DFT results

## Al2CS in I-42d, electrons
HSE06 + SOC results
peak thermoelectric power factor per relaxation time at 300 K: 4.5 ×10¹⁰ W/(m K² s)
peak thermoelectric power factor per relaxation time at 600 K: 16 ×10¹⁰ W/(m K² s)
peak thermoelectric power factor per relaxation time at 900 K: 31 ×10¹⁰ W/(m K² s)

## BaMg4Ge3 in P4/mmm, holes
r²SCAN + SOC results
remark: The undoped crystal's own electrons and holes change the coefficient by 10 μV/K or more up to 10²⁰ per cm³ at 300 K, up to 10²¹ at 600 K and up to 10²¹ at 900 K, and the second set's often at heavier doping and lower temperature too. Those values hang on the overlap, and on giving electrons and holes the same relaxation time. r2SCAN can close a real gap. HSE06 gives these bands no gap
peak thermoelectric power factor per relaxation time at 300 K: 16 ×10¹⁰ W/(m K² s)
peak thermoelectric power factor per relaxation time at 600 K: 45 ×10¹⁰ W/(m K² s)
peak thermoelectric power factor per relaxation time at 900 K: 62 ×10¹⁰ W/(m K² s)

## alpha-TeO2 in P41212, holes
r²SCAN + SOC results
peak thermoelectric power factor per relaxation time at 300 K: 23 ×10¹⁰ W/(m K² s)
peak thermoelectric power factor per relaxation time at 600 K: 43 ×10¹⁰ W/(m K² s)
peak thermoelectric power factor per relaxation time at 900 K: 52 ×10¹⁰ W/(m K² s)

## Cu2CdSiTe2S2 in C2, electrons
r²SCAN + SOC results
highest power factor normalised by the relaxation time at 300 K with a Seebeck coefficient of magnitude no less than 100 microvolts per K: 1.5 ×10¹⁰ W/(m K² s)
highest power factor normalised by the relaxation time at 600 K with a Seebeck coefficient of magnitude no less than 100 microvolts per K: 13 ×10¹⁰ W/(m K² s)
highest power factor normalised by the relaxation time at 900 K with a Seebeck coefficient of magnitude no less than 100 microvolts per K: 29 ×10¹⁰ W/(m K² s)